## InAlLi2Te4 (space group I-4, tetragonal)
MACE-MPA-0 (machine-learned potential) results
conventional cell volume: 511.3 Å³
number of formula units Z: 2

## CsRbAgSb (space group P21/m)
HSE06 hybrid DFT results
volume of the unit cell (8 atoms): 327.2 Å³